DFT results

CaPb₃Se₄ [Cmmm] was studied in PET-MAD-S 1.6 (machine-learned potential), where its unit cell volume equals 461.3 Å³ and its number of atoms in the cell equals 16.

Within DFT-PBEsol, K₂Pt [Fm3̄m] (remark: doubtful) is found to have a unit cell volume of 419.5 Å³ and a number of formula units Z of 4.

Li2Mg2InGaO6 [C2] was studied in DFT-PBEsol, where its unit cell volume equals 229.4 Å³ and its number of formula units Z equals 2.

Within hybrid DFT (HSE06), GePb₂Si₂C₄Sn [P1] is found to have a unit cell volume (10 atoms) of 159.8 Å³.

HfVN₂ [P4/mmm] was studied in DFT (r2SCAN) (remark: doubtful), where its unit cell volume equals 42.48 Å³, its number of atoms in the cell equals 4 and its volume per atom equals 10.62 Å³.

Y₂Ni₃PtGe₄ [P4̄m2] was studied in DFT (r2SCAN), where its unit cell volume (10 atoms) equals 162.9 Å³.

Within DFT-PBEsol, TaCoAl₁₀ [R3̄] is found to have a unit cell volume (hexagonal axes, 36 atoms) of 545.6 Å³ and a volume per atom of 15.16 Å³.

Within rev-vdW-DF2, SrMoCl₄ [P4/mmm] is found to have a unit cell volume (12 atoms) of 326.5 Å³.

Within DFT-PBEsol, Cu₂SnP₂ [I4̄2d] is found to have a unit cell volume (20 atoms) of 357.6 Å³.

Within DFT-PBEsol, Cr₂C (dichromium carbide) [R3̄m] is found to have a unit cell volume (hexagonal axes, Z = 3) of 85.51 Å³.

Within DFT-PBEsol, BaHgF₂Cl₂ [R3̄m] is found to have a unit cell volume (hexagonal axes, Z = 3) of 452.0 Å³.

ScAgZnAl [F4̄3m] was studied in hybrid DFT (HSE06), where its unit cell volume equals 275.4 Å³ and its number of formula units Z equals 4.

Within PET-MAD-S 1.6 (machine-learned potential), wurtzite boron arsenide [P6₃mc] is found to have a unit cell volume (4 atoms) of 54.88 Å³.

Within PET-OMAD-S+D3(BJ) (machine-learned potential), Na2LiCa6N3Te3 [C2/m] is found to have a unit cell volume (Z = 2) of 597.6 Å³.

Cd₅BeS₃Se₃ [P3m1] was studied in DFT-PBEsol, where its unit cell volume equals 295.4 Å³, its number of formula units Z equals 1 and its volume per atom equals 24.62 Å³.

TiMn₂ Laves phase was studied in DFT (r2SCAN), where its unit cell volume equals 170.2 Å³ and its number of atoms in the cell equals 12.

TiAl3-type TaPt₃ was studied in DFT (r2SCAN), where its unit cell volume equals 124.7 Å³, its number of formula units Z equals 2 and its volume per atom equals 15.59 Å³.

Within PET-OMAD-S (machine-learned potential), TaTiV₃W [R3m] is found to have a unit cell volume (hexagonal axes) of 271.1 Å³ and a number of formula units Z of 3.

Al₃PSb₂ [P3m1] was studied in DFT-PBEsol, where its unit cell volume equals 157.1 Å³ and its number of atoms in the cell equals 6.

Within hybrid DFT (HSE06), TiAuAl [P63/mmc] is found to have a unit cell volume of 97.22 Å³ and a number of formula units Z of 2.

Sr₂ZnMoO₆ [C2/m] was studied in DFT (r2SCAN), where its unit cell volume (20 atoms) equals 248.4 Å³.

RbInBiH [P3m1] was studied in MS2, where its unit cell volume equals 123.5 Å³, its number of formula units Z equals 1 and its volume per atom equals 30.86 Å³.

sulvanite copper niobium sulfide was studied in AM05+U, where its unit cell volume equals 164.9 Å³ and its number of formula units Z equals 1.

Within r2SCAN+rVV10, C₆H₁₄ClEuN₁₀O₇ [P1̄] is found to have a unit cell volume of 767.5 Å³ and a number of formula units Z of 2.